Simulation summary

According to r²SCAN with HSE06 band edges, a CrB contact on 4H-SiC(000-1) (remark: this method failed its lab check) has an n-SBH of 1.01 eV and a p-SBH of 2.13 eV. According to r²SCAN+rVV10 with HSE06 band edges, cubic TiN(100)/hexagonal Li₃As(0001) (remark: this method failed a lab check: a barrier's change between two metals on one substrate) has an n-SBH of 0.0244 eV and a p-SBH of 1.06 eV.